Computed values

| Formula | Space group | Theory | Result | observed |
|---|---|---|---|---|
| LiTa3O8 | C2/c | r2SCAN | energy above the convex hull 0.0 meV per atom; cohesive energy of the solid 7.05 eV atom⁻¹; D_calc 8.18 g/cm³; DFT+SOC formation energy -3.036 eV atom⁻¹ | - |
| orthorhombic Tl2CuGeBr5 | No. 36 | r²SCAN+rVV10 | energy above the convex hull 23 meV per atom; cohesive energy of the solid 2.95 eV atom⁻¹; D_calc 6.03 g/cm³; DFT+SOC formation energy -0.650 eV atom⁻¹ | - |
| monoclinic Cs2ThI8 | No. 12 | r²SCAN+rVV10 | energy above the convex hull 67 meV per atom; cohesive energy of the solid 3.05 eV atom⁻¹; D_calc 4.54 g/cm³; DFT+SOC formation energy -1.263 eV atom⁻¹ | - |
| CaFeSbO5 | C2/c | r²SCAN+U | energy above the convex hull 42 meV per atom; D_calc 4.73 g/cm³; DFT+SOC formation energy -2.172 eV atom⁻¹ | - |
| monoclinic C14H15NO4 | No. 15 | r²SCAN+rVV10 | energy above the convex hull 131 meV per atom; cohesive energy of the solid 5.01 eV atom⁻¹; D_calc 1.43 g/cm³ | - |
| orthorhombic Cs2RbSrF5 | No. 71 | r2SCAN | energy above the convex hull 74 meV per atom; cohesive energy of the solid 4.17 eV atom⁻¹; D_calc 4.02 g/cm³ | - |
| tetragonal RbKH2Br4 | No. 97 | r²SCAN+rVV10 | energy above the convex hull 3 meV per atom; cohesive energy of the solid 2.70 eV atom⁻¹; D_calc 3.30 g/cm³ | - |
| cubic Rb2LiFeCl6 | No. 225 | r²SCAN+U | energy above the convex hull 0.0 meV per atom; D_calc 3.01 g/cm³ | - |
| monoclinic Cs3CuMn2Cl9 | No. 12 | r²SCAN+U+rVV10 | energy above the convex hull 15 meV per atom; D_calc 3.86 g/cm³ | - |
| hexagonal Sc2(TeO3)3 | No. 176 | r2SCAN | energy above the convex hull 14 meV per atom; cohesive energy of the solid 4.97 eV atom⁻¹; D_calc 4.33 g/cm³; DFT+SOC formation energy -2.066 eV atom⁻¹ | - |
| orthorhombic AgCoPtO4 | No. 74 | r²SCAN+U | energy above the convex hull 57 meV per atom; D_calc 8.84 g/cm³; DFT+SOC formation energy -0.799 eV atom⁻¹ | - |
| trigonal ScAgPo2 | No. 164 | r²SCAN+rVV10 | energy above the convex hull 36 meV per atom; cohesive energy of the solid 3.73 eV atom⁻¹; D_calc 8.41 g/cm³; DFT+SOC formation energy -0.565 eV atom⁻¹ | - |
| tetragonal Na2WF6 | No. 136 | r²SCAN+U | energy above the convex hull 0.0 meV per atom; D_calc 4.49 g/cm³ | - |
| tavorite LiFe(SO4)F | - | r²SCAN+U | energy above the convex hull 9 meV per atom; D_calc 3.23 g/cm³ | density 3.23 g/cm³ (triclinic) |
| orthorhombic Fr2NiP2 | No. 63 | r²SCAN+rVV10 | energy above the convex hull 0.0 meV per atom; D_calc 6.13 g/cm³; DFT+SOC formation energy -0.554 eV atom⁻¹ | - |
| triclinic C17H18N2O2 | No. 2 | r²SCAN+rVV10 | energy above the convex hull 191 meV per atom; cohesive energy of the solid 4.95 eV atom⁻¹; D_calc 1.36 g/cm³ | - |
| Na2FeReO6 | R-3 | r²SCAN+U | energy above the convex hull 60 meV per atom; D_calc 5.77 g/cm³; DFT+SOC formation energy -1.901 eV atom⁻¹ | - |
| tetragonal NaSr2LaTi4O12 | No. 111 | r2SCAN | energy above the convex hull 14 meV per atom; cohesive energy of the solid 6.45 eV atom⁻¹; D_calc 5.10 g/cm³ | - |
| triclinic C10H12ClN3O | No. 2 | r²SCAN+rVV10 | energy above the convex hull 151 meV per atom; cohesive energy of the solid 4.82 eV atom⁻¹; D_calc 1.51 g/cm³ | - |
| triclinic Li3BiO(OH)4·2H2O | No. 2 | r²SCAN+rVV10 | energy above the convex hull 22 meV per atom; cohesive energy of the solid 3.81 eV atom⁻¹; D_calc 3.81 g/cm³; DFT+SOC formation energy -1.361 eV atom⁻¹ | - |
| CsFeInCl6 | C2 | r²SCAN+U+rVV10 | energy above the convex hull 31 meV per atom; D_calc 3.03 g/cm³ | - |
| monoclinic UO2Cl2·H2O | No. 11 | r²SCAN+rVV10 | energy above the convex hull 6 meV per atom; cohesive energy of the solid 4.78 eV atom⁻¹; D_calc 4.44 g/cm³; DFT+SOC formation energy -2.055 eV atom⁻¹ | formation enthalpy -2.07 eV/atom (298 K) |
| orthorhombic YVIr2Sb2 | No. 31 | r2SCAN | energy above the convex hull 56 meV per atom; cohesive energy of the solid 5.45 eV atom⁻¹; D_calc 10.22 g/cm³; DFT+SOC formation energy -0.748 eV atom⁻¹ | - |
| triclinic C12H9BBr6MoN4O2 | No. 2 | r²SCAN+rVV10 | energy above the convex hull 492 meV per atom; cohesive energy of the solid 4.61 eV atom⁻¹; D_calc 2.69 g/cm³ | - |
| C6H6BBrO2 | P-1 | r²SCAN+rVV10 | energy above the convex hull 182 meV per atom; cohesive energy of the solid 5.06 eV atom⁻¹; D_calc 1.91 g/cm³ | - |
| TlHgCrF6 | P312 | r²SCAN+U | energy above the convex hull 35 meV per atom; D_calc 5.86 g/cm³; DFT+SOC formation energy -2.296 eV atom⁻¹ | - |
| tetragonal Tl2Ac2Ti3O10 | No. 139 | r²SCAN+rVV10 | energy above the convex hull 0.0 meV per atom; cohesive energy of the solid 6.42 eV atom⁻¹; D_calc 8.16 g/cm³; DFT+SOC formation energy -3.125 eV atom⁻¹ | - |
| KMgRhF6 | Imma | r2SCAN | energy above the convex hull 16 meV per atom; cohesive energy of the solid 4.25 eV atom⁻¹; D_calc 3.46 g/cm³ | - |
| cubic LaNiBi | No. 216 | r2SCAN | energy above the convex hull 115 meV per atom; cohesive energy of the solid 4.38 eV atom⁻¹; D_calc 8.96 g/cm³; DFT+SOC formation energy -0.732 eV atom⁻¹ | - |
| Pb4Bi2Po2S5 | R-3m | r²SCAN+rVV10 | energy above the convex hull 2 meV per atom; cohesive energy of the solid 3.42 eV atom⁻¹; D_calc 8.10 g/cm³; DFT+SOC formation energy -0.398 eV atom⁻¹ | - |
| TlYMgBr6 | P-31c | r²SCAN+rVV10 | energy above the convex hull 35 meV per atom; cohesive energy of the solid 3.65 eV atom⁻¹; D_calc 4.37 g/cm³; DFT+SOC formation energy -1.691 eV atom⁻¹ | - |
| BiNbO4 | C2/c | r2SCAN | energy above the convex hull 18 meV per atom; cohesive energy of the solid 5.63 eV atom⁻¹; D_calc 7.69 g/cm³; DFT+SOC formation energy -2.193 eV atom⁻¹ | BiNbO4 (phase not stated): density 7.297 g/cm³ (from XRD lattice parameters) |